When CeBr4 in #13 is calculated with r2SCAN+rVV10, the mean Bader charge (Ce) is 2.03 e and the mean Bader charge (Br) is -0.51 e.
When Y2InGa in #123 is calculated with DFT-r2SCAN, the mean Bader charge (Y) is 1.41 e, the mean Bader charge (In) is -1.29 e and the mean Bader charge (Ga) is -1.53 e.
We ran r2SCAN+rVV10 on C4H2O3 in P212121 and found that its mean Bader charge (C) is 0.80 e, its mean Bader charge (H) is 0.16 e and its mean Bader charge (O) is -1.17 e.
We ran DFT-r2SCAN on CrRh3Ga2 in #65 and found that its mean Bader charge (Cr) is 0.93 e, its mean Bader charge (Rh) is -0.72 e and its mean Bader charge (Ga) is 0.62 e.
When Fe2CrSe4 in P-1 is calculated with DFT-r2SCAN, the mean Bader charge (Fe) is 1.02 e, the mean Bader charge (Cr) is 1.25 e and the mean Bader charge (Se) is -0.82 e.
We ran DFT-r2SCAN on La2Cu3 in #64 and found that its mean Bader charge (La) is 1.11 e and its mean Bader charge (Cu) is -0.74 e.
We ran r2SCAN+rVV10 on C7H12N12O4S in #2 and found that its mean Bader charge (C) is 0.63 e, its mean Bader charge (H) is 0.35 e, its mean Bader charge (O) is -0.92 e, its mean Bader charge (N) is -0.51 e and its mean Bader charge (S) is 1.26 e.
When Cs2In2Br5 in #46 is calculated with r2SCAN+rVV10, the mean Bader charge (Cs) is 0.87 e, the mean Bader charge (In) is 0.88 e and the mean Bader charge (Br) is -0.70 e.
We ran DFT-r2SCAN on K6PaO6 in R-3 and found that its mean Bader charge (K) is 0.81 e, its mean Bader charge (Pa) is 2.85 e and its mean Bader charge (O) is -1.29 e.
When Ti2ON in P4/mmm is calculated with DFT-r2SCAN, the mean Bader charge (Ti) is 1.72 e, the mean Bader charge (O) is -1.51 e and the mean Bader charge (N) is -1.92 e.
When Ca2Mg in #63 is calculated with DFT-r2SCAN, the mean Bader charge (Mg) is -1.59 e.
When Cu4CdZnSn2S8 in #111 is calculated with DFT-r2SCAN, the mean Bader charge (Cu) is 0.54 e, the mean Bader charge (Cd) is 0.91 e, the mean Bader charge (Zn) is 0.95 e, the mean Bader charge (Sn) is 1.52 e and the mean Bader charge (S) is -0.88 e.
When Sr2Ca2Mg in #139 is calculated with DFT-r2SCAN, the mean Bader charge (Sr) is 1.03 e, the mean Bader charge (Ca) is -0.26 e and the mean Bader charge (Mg) is -1.55 e.
When PdPt6B3 in #1 is calculated with DFT-r2SCAN, the mean Bader charge (Pd) is 0.15 e, the mean Bader charge (Pt) is -0.30 e and the mean Bader charge (B) is 0.55 e.
We ran r2SCAN+rVV10 on AgBiP2S6 in P-1 and found that its mean Bader charge (Ag) is 0.48 e, its mean Bader charge (Bi) is 1.43 e, its mean Bader charge (P) is 1.29 e and its mean Bader charge (S) is -0.75 e.
We ran DFT-r2SCAN on SrB2O4 in Cccm and found that its mean Bader charge (Sr) is 1.69 e, its mean Bader charge (B) is 2.41 e and its mean Bader charge (O) is -1.63 e.
When Y2CrO5 in #62 is calculated with r2SCAN+U, the mean Bader charge (Y) is 2.26 e, the mean Bader charge (Cr) is 2.02 e and the mean Bader charge (O) is -1.31 e.
When Ba5Bi5Sb2 in #12 is calculated with r2SCAN+rVV10, the mean Bader charge (Ba) is 1.26 e, the mean Bader charge (Bi) is -0.92 e and the mean Bader charge (Sb) is -0.84 e.
When PrRh6Ge4 in P-6m2 is calculated with DFT-r2SCAN, the mean Bader charge (Pr) is 1.64 e, the mean Bader charge (Rh) is -0.45 e and the mean Bader charge (Ge) is 0.26 e.
When SrSn2 in Fd-3m is calculated with DFT-r2SCAN, the mean Bader charge (Sr) is 1.32 e and the mean Bader charge (Sn) is -0.66 e.
When SrLaPS in #160 is calculated with r2SCAN+rVV10, the mean Bader charge (Sr) is 1.48 e, the mean Bader charge (La) is 1.78 e, the mean Bader charge (P) is -1.81 e and the mean Bader charge (S) is -1.45 e.
When BaMg3Au in #11 is calculated with DFT-r2SCAN, the mean Bader charge (Ba) is 1.08 e, the mean Bader charge (Mg) is 0.51 e and the mean Bader charge (Au) is -2.60 e.
We ran DFT-r2SCAN on NiZrS2 in #62 and found that its mean Bader charge (Ni) is 0.26 e, its mean Bader charge (Zr) is 1.97 e and its mean Bader charge (S) is -1.11 e.
We ran DFT-r2SCAN on MnCu4In in #186 and found that its mean Bader charge (Mn) is 0.75 e, its mean Bader charge (Cu) is -0.26 e and its mean Bader charge (In) is 0.29 e.
When RbKNaBP2 in #12 is calculated with r2SCAN+rVV10, the mean Bader charge (Rb) is 0.77 e, the mean Bader charge (K) is 0.79 e, the mean Bader charge (Na) is 0.81 e, the mean Bader charge (B) is -1.09 e and the mean Bader charge (P) is -0.64 e.
We ran DFT-r2SCAN on Sr3Zn2Sn3 in #63 and found that its mean Bader charge (Sr) is 1.33 e, its mean Bader charge (Zn) is -0.29 e and its mean Bader charge (Sn) is -1.14 e.
When SnBS3 in #14 is calculated with r2SCAN+rVV10, the mean Bader charge (Sn) is 1.10 e, the mean Bader charge (B) is 1.65 e and the mean Bader charge (S) is -0.92 e.
We ran DFT-r2SCAN on Ca3Mg7Pt4 in #12 and found that its mean Bader charge (Ca) is 1.38 e, its mean Bader charge (Mg) is 1.33 e and its mean Bader charge (Pt) is -3.36 e.
When CrTiIrO6 in P42nm is calculated with r2SCAN+U, the mean Bader charge (Cr) is 1.97 e, the mean Bader charge (Ti) is 2.41 e, the mean Bader charge (Ir) is 2.06 e and the mean Bader charge (O) is -1.07 e.
When Rh4Sn3Ge in Pm is calculated with DFT-r2SCAN, the mean Bader charge (Rh) is -0.62 e, the mean Bader charge (Sn) is 0.70 e and the mean Bader charge (Ge) is 0.39 e.
We ran r2SCAN+rVV10 on C14H8Cl5O3PS in #2 and found that its mean Bader charge (C) is 0.14 e, its mean Bader charge (H) is 0.10 e, its mean Bader charge (P) is 3.36 e, its mean Bader charge (O) is -1.39 e, its mean Bader charge (S) is -1.01 e and its mean Bader charge (Cl) is -0.20 e.
When Y4UP5 in #71 is calculated with DFT-r2SCAN, the mean Bader charge (Y) is 1.84 e, the mean Bader charge (U) is 1.75 e and the mean Bader charge (P) is -1.82 e.